Simulation summary

| crystal | symmetry | theory | magnetic moment [μB/atom] |
|---|---|---|---|
| tetragonal Mo₄InO₆ | #127 | DFT (r2SCAN) | 0.00 |